DFT results

compound & symmetry & functional & result \\
\hline
CaLaMnCrO$_6$ & Pc & r2SCAN+U & cell volume V (20 atoms) 221.6 Å³ \\
Pt$_2$GeSi & Pmn2$_1$ & PET-OMat-S (machine-learned potential) & cell volume V 128.5 Å³; number of atoms in the cell 8 \\
YBiO4 & P2/c & r2SCANh & cell volume V 155.8 Å³; number of formula units Z 2 \\
SiO$_2$ (silica) & C2 & PET-OMat-S (machine-learned potential) & cell volume V 420.1 Å³; number of atoms in the cell 24; volume per atom 17.51 Å³ \\
YTiAg$_4$ & Cmmm & PBEsol & cell volume V (Z = 2) 221.6 Å³ \\
TaNbCN & R3m & PBEsol & cell volume V (hexagonal axes, Z = 3) 130.1 Å³; volume per atom 10.84 Å³ \\
HgCd$_5$Se$_2$Te$_4$ & P3m1 & PET-OMat-S (machine-learned potential) & cell volume V (12 atoms) 410.8 Å³; volume per atom 34.23 Å³ \\
MoSiC2 & P3m1 & r2SCAN+SOC & cell volume V 46.47 Å³; number of formula units Z 1 \\
Ge$_5$Si & P3m1 & PET-MAD-S 1.6 (machine-learned potential) & cell volume V 134.4 Å³; number of atoms in the cell 6; volume per atom 22.41 Å³ \\
SnSe (tin selenide) & Imm2 & r2SCAN+rVV10 & cell volume V 108.0 Å³; number of formula units Z 2 \\
Sr$_5$N$_2$Se$_2$ & C2/m & MACE-MPA-0 (machine-learned potential) & cell volume V 489.9 Å³; number of formula units Z 2; volume per atom 27.22 Å³ \\
Th2NpO6 & P-3m1 & r2SCAN+U & cell volume V (Z = 1) 128.2 Å³; volume per atom 14.24 Å³ \\
SrHgCu$_2$As$_2$ & P$\bar{3}$m1 & BEEF-vdW & cell volume V 127.6 Å³; number of atoms in the cell 6 \\
Ga$_3$AlN$_2$Sb$_2$ & R3m & PBEsol & cell volume V (hexagonal axes, 24 atoms) 444.7 Å³; volume per atom 18.53 Å³ \\
Sc3AlO6 & Pna21 & HSE06 & cell volume V (Z = 4) 462.0 Å³ \\
Sc3Ir4Al & Pmmm & r2SCAN & cell volume V 126.0 Å³; number of atoms in the cell 8; volume per atom 15.75 Å³ \\
HfSi2C3 & Pmm2 & PBEsol & cell volume V (12 atoms) 144.3 Å³ \\
K$_2$Ga$_2$As$_3$ & P2$_1$/c & PBEsol & cell volume V 1438 Å³; number of atoms in the cell 56; volume per atom 25.68 Å³ \\
PdNiSi2 & Pmc21 & PBEsol & cell volume V (8 atoms) 105.4 Å³ \\
Y$_3$Zr & P$\bar{6}$m2 & r2SCAN & cell volume V 122.2 Å³; number of formula units Z 1; volume per atom 30.56 Å³ \\
Tl$_3$CoCl$_5$ & I4/mcm & r2SCAN+U+rVV10 & cell volume V 980.3 Å³; number of formula units Z 4; volume per atom 27.23 Å³ \\
GeO2 & C2/c & PBEsol & cell volume V 633.3 Å³; number of atoms in the cell 48 \\
Be2Zn3SeSTe3 & Pm & PBE & cell volume V (Z = 2) 475.8 Å³; volume per atom 23.79 Å³ \\
Ag$_2$Se (silver selenide) & Pnma & r2SCAN+rVV10 & cell volume V (12 atoms) 239.8 Å³ \\
KLaGe$_2$O$_6$ & Imm2 & r2SCAN+D3(BJ) & cell volume V (Z = 2) 217.6 Å³ \\
InSe (indium monoselenide) & C2/m & PET-MAD-S 1.6+D3(BJ) (machine-learned potential) & cell volume V (Z = 4) 215.5 Å³ \\
Pb5Sn2Te8 & P-3m1 & r2SCAN & cell volume V (15 atoms) 510.0 Å³ \\
KNaAs$_2$O$_6$ & C2/c & r2SCAN & cell volume V 598.0 Å³; number of formula units Z 4; volume per atom 14.95 Å³ \\
Nb$_2$PtAl$_3$ & P6$_3$/mmc & PBEsol & cell volume V 184.8 Å³; number of formula units Z 2 \\
W (tungsten) & I4/mmm & HSE06 & cell volume V (2 atoms) 32.35 Å³ \\
Ti$_2$CuAl$_4$ & R3m & EAM (force field) & cell volume V (hexagonal axes) 346.7 Å³; number of formula units Z 3 \\
Cs$_4$PbS$_3$ & P2$_1$ & r2SCAN+rVV10 & cell volume V (Z = 4) 1281 Å³; volume per atom 40.04 Å³ \\